Compound & Space group & Method & Result \\
\hline
CaCu2As2 & I4/mmm, no. 139 & PBEsol & volume of the conventional unit cell 174.1 Å³; number of formula units Z 2 \\
Li2InAlSeS3 & P1, no. 1 & PBEsol & unit cell volume 173.9 Å³; number of formula units Z 1 \\